First-principles data

We ran r²SCAN on MoIr$_5$Si$_4$ [P4/mmm] and found that its volume of the unit cell (10 atoms) is 133.9 Å³. When RbGaSiO$_4$ [P6$_3$] is calculated with GGA-PBE, the volume of the unit cell (Z = 2) is 225.4 Å³. We ran PET-MAD-S 1.6 (machine-learned potential) on PtPdTe$_2$Se$_2$ [P3m1] and found that its volume of the unit cell is 280.1 Å³, its number of formula units Z is 2 and its volume per atom is 23.34 Å³. We ran GGA-PBEsol on Sn2Zn3Se2Te3 [Imm2] and found that its volume of the unit cell is 481.1 Å³ and its number of atoms in the cell is 20. We ran r²SCAN on B20 cobalt monosilicide and found that its volume of the unit cell is 84.00 Å³ and its number of formula units Z is 4. When LaNi4Pd8 [I4/mmm] is calculated with r²SCAN, the volume of the unit cell is 390.3 Å³ and the number of atoms in the cell is 26. We ran GGA-PBE on ordered Hf$_{0.25}$Zr$_{0.5}$Ti$_{0.25}$O$_2$ [I-42m] and found that its volume of the unit cell is 269.4 Å³ and its number of atoms in the cell is 24. We ran GGA-PBEsol on NbW [Cmmm] and found that its volume of the unit cell is 65.67 Å³ and its number of atoms in the cell is 4. When Ta$_2$VIr$_2$PtAl$_2$Sb [I-4m2] is calculated with r²SCAN, the volume of the unit cell (Z = 2) is 328.9 Å³ and the volume per atom is 18.27 Å³. We ran HISS on ordered LaAs$_{0.5}$Sb$_{0.5}$ [R-3m] and found that its volume of the unit cell (hexagonal axes) is 386.5 Å³ and its number of atoms in the cell is 12. We ran r²SCAN on YS2 [P21/c] and found that its volume of the unit cell (Z = 4) is 242.5 Å³. We ran PET-OMAD-S+D3(BJ) (machine-learned potential) on S [P3221] and found that its volume of the unit cell (3 atoms) is 60.88 Å³. We ran MACE-MPA-0 (machine-learned potential) on AlB$_2$N$_2$P [I-4m2] and found that its volume of the unit cell (Z = 2) is 111.6 Å³. When InGa$_2$BSb$_4$ [R3m] is calculated with HSE, the volume of the unit cell (hexagonal axes) is 661.4 Å³, the number of formula units Z is 3 and the volume per atom is 27.56 Å³. When hexagonal FeInO$_3$ is calculated with r²SCAN, the volume of the unit cell (10 atoms) is 117.4 Å³ and the volume per atom is 11.74 Å³. We ran r2SCAN+rVV10 on rocksalt sodium fluoride [Fm-3m] and found that its volume of the unit cell is 94.23 Å³ and its number of formula units Z is 4. When Tl$_2$SnF$_2$Br$_2$Cl$_2$ [C2/m] is calculated with rev-vdW-DF2, the volume of the unit cell (Z = 2) is 473.2 Å³. We ran r²SCAN on Nb$_3$Mn$_5$Co$_3$Ga [P3m1] and found that its volume of the unit cell is 148.9 Å³ and its number of atoms in the cell is 12. When chalcopyrite MgSiP2 [I-42d] is calculated with DFT-LDA, the volume of the unit cell is 326.0 Å³ and the number of atoms in the cell is 16. We ran HSE06+D3 on Mg$_2$ZnSeS$_2$ [Cmc2$_1$] and found that its volume of the unit cell is 527.8 Å³, its number of formula units Z is 4 and its volume per atom is 21.99 Å³. We ran HSE on ordered Hf$_{0.5}$Zr$_{0.5}$SnS$_4$ [I-4m2] and found that its volume of the unit cell (24 atoms) is 565.0 Å³ and its volume per atom is 23.54 Å³. When Hf$_7$SnO$_{16}$ [P2] is calculated with r²SCAN, the volume of the unit cell is 293.0 Å³ and the number of atoms in the cell is 24. When BePb$_2$S$_3$ [Immm] is calculated with HSE, the volume of the unit cell (Z = 2) is 260.1 Å³. We ran GGA-PBEsol on CaCu5-type LaCu$_5$ [P6/mmm] and found that its volume of the unit cell (Z = 1) is 90.49 Å³.